Calculated properties

## MoAl (R-3m)
LDA results
conventional cell volume (hexagonal axes): 90.20 Å³
number of atoms in the cell: 6
volume per atom: 15.03 Å³

## Mg3Cd4HgSe8 (Pm)
SevenNet-0 (machine-learned potential) results
conventional cell volume: 462.9 Å³
number of formula units Z: 1

## Hf5ZrGa2N2 (Amm2)
PBEsol results
conventional cell volume: 322.9 Å³
number of atoms in the cell: 20
volume per atom: 16.15 Å³

## CoNiPtSi3 (Pm)
PET-OMat-S (machine-learned potential) results
conventional cell volume: 151.1 Å³
number of formula units Z: 2